Computed values

At the BEEF-vdW level, FeGaSi (C2/m) shows a total magnetic moment per formula unit of 0.36 μB.
At the r²SCAN level, CuZn₅O₆ (P3m1) (remark: doubtful; another spin order may be lower) shows a magnetic moment of 0.99 μB/formula unit.
According to rSCAN, WMn₂AlB₄ (Pmmm) (remark: another spin order may be lower) has a total spin moment of 3.62 μB/formula unit.
According to r²SCAN, Fe₂Co₂B (C2/m) has a total spin moment per formula unit of 8.40 μB.
At the r²SCAN+U level, La₅Fe₂O₁₂ (C2) shows a magnetic moment of 7.00 μB per formula unit.
According to r²SCAN, KRuBr₆ (F4̄3m) has a magnetic moment per formula unit of 0.00 μB.
At the r²SCANh level, Si₂C (P4₃2₁2) shows a total spin moment of 0.00 μB/formula unit.
According to r²SCAN, Th₂ScGa₂ (P4/mbm) has a total magnetic moment of 0.00 μB per formula unit.
According to r²SCAN, BaPd2Si (Pmmn) has a magnetic moment of 0.00 μB/formula unit.
At the GGA-PBEsol level, CrRuPt4 (Amm2) (remark: another spin order may be lower) shows a total magnetic moment per formula unit of 1.10 μB.
At the r²SCAN+rVV10 level, MnBiSbTe₄ (R3m) (remark: another spin order may be lower) shows a total spin moment of 5.00 μB/formula unit.
According to GGA-PBE, gupeiite (Fe₃Si) has a total magnetic moment of 5.0 μB per formula unit.
According to r²SCANh, BaAgSeF (P4/nmm) has a net moment of 0.00 μB/formula unit.
According to r²SCAN+rVV10, BiInO₂ (Cmcm) has a magnetic moment of 0.00 μB/formula unit.
At the r²SCAN+U level, LiCr₂Re₂F₁₅ (C2/c) shows a total spin moment of 0.00 μB per formula unit.
According to HSE, Ba3As2P (P-62m) has a net magnetic moment of 0.00 μB per formula unit.